Calculated properties

| compound | symmetry | functional | result |
|---|---|---|---|
| MgB2O4 | Pbcn | r2SCAN meta-GGA | boron 2p occupation number per atom 1.1; occupied B 2p band centre relative to the VBM -5.10 eV; oxygen 2p occupation number per atom 5.0; occupied O 2p band centre relative to the VBM -3.05 eV |
| C13H13NO2S | P21, no. 4 | r²SCAN+rVV10 | nitrogen 2p occupation number per atom 3.5; occupied N 2p band centre relative to the VBM -4.05 eV; sulfur 3p occupation number per atom 3.8; occupied S 3p band centre relative to the VBM -3.39 eV |
| PdSe2Br6 | P-1, no. 2 | r²SCAN+rVV10 | palladium 4d occupation number per atom 8.9; occupied Pd 4d band centre relative to the VBM -2.02 eV; selenium 4p occupation number per atom 3.6; bromine 4p occupation number per atom 5.2; occupied Br 4p band centre relative to the VBM -2.23 eV |
| La2Pd3InGa4 | P-4m2, no. 115 | r2SCAN meta-GGA | lanthanum 5d occupation number per atom 2.0; occupied La 5d band centre relative to EF -2.25 eV; lanthanum 4f occupation number per atom 0.2; occupied La 4f band centre relative to EF -1.64 eV; palladium 4d occupation number per atom 9.2; occupied Pd 4d band centre relative to EF -3.31 eV |
| Gd9Bi5O5 | P4/n, no. 85 | r2SCAN meta-GGA | gadolinium 5d occupation number per atom 1.7; occupied Gd 5d band centre relative to EF -3.89 eV; gadolinium 4f occupation number per atom 7.1; occupied Gd 4f band centre relative to EF -6.25 eV; bismuth 6s occupation number per atom 1.6; occupied Bi 6s band centre relative to EF -11.39 eV |
| Sr2Ca3Ga5Si5 | P-6m2 | r2SCAN meta-GGA | gallium 4s occupation number per atom 1.1; occupied Ga 4s band centre relative to EF -7.68 eV; gallium 4p occupation number per atom 2.6; occupied Ga 4p band centre relative to EF -3.51 eV; silicon 3p occupation number per atom 3.3; occupied Si 3p band centre relative to EF -3.22 eV |
| CsCdIrBr6 | P312, no. 149 | r²SCAN+rVV10 | cesium 5p occupation number per atom 6.0; occupied Cs 5p band centre relative to the VBM -7.72 eV; cadmium 4d occupation number per atom 10; occupied Cd 4d band centre relative to the VBM -7.75 eV; iridium 5d occupation number per atom 7.6; occupied Ir 5d band centre relative to the VBM -2.00 eV |
| Cu2ZnSnSe3S | P1, no. 1 | r2SCAN meta-GGA | tin 5p occupation number per atom 2.0; selenium 4p occupation number per atom 4.8; occupied Se 4p band centre relative to the VBM -3.71 eV; sulfur 3p occupation number per atom 4.9; occupied S 3p band centre relative to the VBM -4.28 eV |
| Zr4GaC2S | P-6m2 | r2SCAN meta-GGA | zirconium 4d occupation number per atom 2.9; occupied Zr 4d band centre relative to EF -2.92 eV; gallium 4s occupation number per atom 1.3; occupied Ga 4s band centre relative to EF -5.69 eV; gallium 4p occupation number per atom 2.2; occupied Ga 4p band centre relative to EF -1.76 eV |
| LaCu2In5 | Immm, no. 71 | r2SCAN meta-GGA | indium 5s occupation number per atom 1.1; occupied In 5s band centre relative to EF -5.92 eV; indium 5p occupation number per atom 2.2; occupied In 5p band centre relative to EF -3.57 eV |
| CsNa2Bi | P-3m1 | r²SCAN+rVV10 | cesium 5p occupation number per atom 6.0; occupied Cs 5p band centre relative to the VBM -9.94 eV; bismuth 6s occupation number per atom 1.8; occupied Bi 6s band centre relative to the VBM -9.25 eV; bismuth 6p occupation number per atom 4.7; occupied Bi 6p band centre relative to the VBM -0.68 eV |
| Hf2MoGa5 | I4/mmm, no. 139 | r2SCAN meta-GGA | hafnium 5d occupation number per atom 3.2; occupied Hf 5d band centre relative to EF -2.88 eV; molybdenum 4d occupation number per atom 5.3; occupied Mo 4d band centre relative to EF -2.10 eV; gallium 4s occupation number per atom 1.0; occupied Ga 4s band centre relative to EF -6.99 eV |
| CaRuAl4 | Pmma, no. 51 | r2SCAN meta-GGA | ruthenium 4d occupation number per atom 7.8; occupied Ru 4d band centre relative to EF -2.44 eV; aluminum 3p occupation number per atom 2.2; occupied Al 3p band centre relative to EF -3.01 eV |
| La3MnInS7 | P63, no. 173 | r2SCAN meta-GGA | lanthanum 5d occupation number per atom 1.7; lanthanum 4f occupation number per atom 0.2; occupied La 4f band centre relative to the VBM -1.80 eV; manganese 3d occupation number per atom 5.3; occupied Mn 3d band centre relative to the VBM -2.62 eV; indium 5s occupation number per atom 0.9 |
| Ba5Ge2 | C2/c, no. 15 | r2SCAN meta-GGA | barium 5p occupation number per atom 6.0; occupied Ba 5p band centre relative to EF -14.58 eV; germanium 4s occupation number per atom 1.8; occupied Ge 4s band centre relative to EF -7.57 eV; germanium 4p occupation number per atom 4.3; occupied Ge 4p band centre relative to EF -1.38 eV |
| HgTcO4Cl | C2/m, no. 12 | r²SCAN+rVV10 | chlorine 3p occupation number per atom 5.5; occupied Cl 3p band centre relative to the VBM -1.16 eV |
| 6H-Ba3HoRu2O9 | - | r2SCAN meta-GGA | oxygen 2p occupation number per atom 5.0; occupied O 2p band centre relative to the VBM -3.39 eV |
| Ba2InGaO5 | Cmc21, no. 36 | r2SCAN meta-GGA | barium 5p occupation number per atom 5.9; occupied Ba 5p band centre relative to the VBM -10.31 eV; indium 5s occupation number per atom 0.7; occupied In 5s band centre relative to the VBM -4.39 eV; indium 5p occupation number per atom 0.8; occupied In 5p band centre relative to the VBM -2.37 eV |
| Ca2Zn10Al | Pnnm | r2SCAN meta-GGA | zinc 3d occupation number per atom 10; occupied Zn 3d band centre relative to EF -7.77 eV; aluminum 3p occupation number per atom 3.7; occupied Al 3p band centre relative to EF -3.45 eV |
| Cs3Rb4NaCl8 | R-3m, no. 166 | r²SCAN+rVV10 | cesium 5p occupation number per atom 6.0; occupied Cs 5p band centre relative to the VBM -5.72 eV; rubidium 4p occupation number per atom 6.0; occupied Rb 4p band centre relative to the VBM -8.24 eV; chlorine 3p occupation number per atom 5.8; occupied Cl 3p band centre relative to the VBM -0.35 eV |
| LaPdAg | Pmma | r2SCAN meta-GGA | lanthanum 5d occupation number per atom 2.0; occupied La 5d band centre relative to EF -2.39 eV; lanthanum 4f occupation number per atom 0.2; occupied La 4f band centre relative to EF -2.24 eV; palladium 4d occupation number per atom 9.3; occupied Pd 4d band centre relative to EF -3.11 eV |
| USn2S5 | C2/c, no. 15 | r²SCAN+rVV10 | uranium 6d occupation number per atom 2.8; uranium 5f occupation number per atom 2.7; occupied U 5f band centre relative to the VBM -1.60 eV; tin 5s occupation number per atom 1.8; occupied Sn 5s band centre relative to the VBM -5.27 eV; tin 5p occupation number per atom 1.6 |
| CaLaAgAu | F-43m, no. 216 | r2SCAN meta-GGA | gold 5d occupation number per atom 9.7; occupied Au 5d band centre relative to EF -4.73 eV |
| CaScZr2N4 | Imma, no. 74 | r2SCAN meta-GGA | scandium 3d occupation number per atom 1.5; occupied Sc 3d band centre relative to EF -3.61 eV; zirconium 4d occupation number per atom 2.2; occupied Zr 4d band centre relative to EF -4.33 eV; nitrogen 2p occupation number per atom 4.3; occupied N 2p band centre relative to EF -4.07 eV |
| Sc2VGaN | P4/mmm, no. 123 | r2SCAN meta-GGA | scandium 3d occupation number per atom 1.8; occupied Sc 3d band centre relative to EF -2.38 eV; vanadium 3d occupation number per atom 3.7; occupied V 3d band centre relative to EF -1.55 eV; gallium 4s occupation number per atom 1.2; occupied Ga 4s band centre relative to EF -6.69 eV |
| Sc4Rh2Ga | R-3m, no. 166 | r2SCAN meta-GGA | scandium 3d occupation number per atom 1.8; occupied Sc 3d band centre relative to EF -1.97 eV; rhodium 4d occupation number per atom 8.4; occupied Rh 4d band centre relative to EF -2.80 eV; gallium 4s occupation number per atom 1.3; occupied Ga 4s band centre relative to EF -6.64 eV |
| NaY2OsO6 | P21/c, no. 14 | r2SCAN meta-GGA | yttrium 4d occupation number per atom 1.2; occupied Y 4d band centre relative to the VBM -3.97 eV; osmium 5d occupation number per atom 5.2; occupied Os 5d band centre relative to the VBM -4.38 eV; oxygen 2p occupation number per atom 5.0; occupied O 2p band centre relative to the VBM -3.46 eV |
| MoFeRh6 | P4/mmm, no. 123 | r2SCAN meta-GGA | molybdenum 4d occupation number per atom 5.0; occupied Mo 4d band centre relative to EF -3.42 eV; iron 3d occupation number per atom 6.4; occupied Fe 3d band centre relative to EF -3.81 eV; rhodium 4d occupation number per atom 8.2; occupied Rh 4d band centre relative to EF -3.07 eV |
| MgRu3B4 | Cmcm | r2SCAN meta-GGA | ruthenium 4d occupation number per atom 7.2; occupied Ru 4d band centre relative to EF -3.31 eV; boron 2p occupation number per atom 2.4; occupied B 2p band centre relative to EF -4.53 eV |
| Na4Al3Ge3O12I sodalite | - | r2SCAN meta-GGA | aluminum 3p occupation number per atom 0.7; occupied Al 3p band centre relative to the VBM -3.34 eV; germanium 4s occupation number per atom 0.5; occupied Ge 4s band centre relative to the VBM -7.41 eV; germanium 4p occupation number per atom 1.0; occupied Ge 4p band centre relative to the VBM -4.19 eV |
| C7H13ClN2O | P-1 | r²SCAN+rVV10 | nitrogen 2p occupation number per atom 3.1; occupied N 2p band centre relative to the VBM -5.47 eV; chlorine 3p occupation number per atom 5.7; occupied Cl 3p band centre relative to the VBM -1.39 eV |
| CeEu2Si4 | Immm, no. 71 | r2SCAN meta-GGA | europium 4f occupation number per atom 6.8; occupied Eu 4f band centre relative to EF -0.42 eV; silicon 3p occupation number per atom 2.8; occupied Si 3p band centre relative to EF -3.36 eV |